First-principles data

compound; space group; functional; result
AlTiRh6; Pmm2; PET-MAD-S 1.6 (machine-learned potential); cell volume (Z = 1) 111.0 Å³
Pb5Sn3; P4/mmm; PET-OMat-S (machine-learned potential); "conventional cell volume 244.9 Å³; number of formula units Z 1"
caesium bismuth bromide; R32; r2SCAN+rVV10; volume of the unit cell (hexagonal axes, Z = 3) 1736 Å³
CdSbS2Br; C2/m; PBEsol; unit cell volume (Z = 4) 477.5 Å³